## SrTi4(PO4)6 [R-3]
DFT (r2SCAN) results
one-dimensional r.m.s. amplitude of vibration of strontium atoms at 0 K: 0.055 Å
one-dimensional r.m.s. amplitude of vibration of titanium atoms at 0 K: 0.039 Å
one-dimensional r.m.s. amplitude of vibration of phosphorus atoms at 0 K: 0.039 Å
one-dimensional r.m.s. amplitude of vibration of oxygen atoms at 0 K: 0.060 Å